| Compound | Space group | Theory | Real dielectric function ε1(633 nm) | Im(ε) at 633 nm |
|---|---|---|---|---|
| SrIn6Sn | Cmmm, No. 65 | DFT (r2SCAN) | -30 | 18 |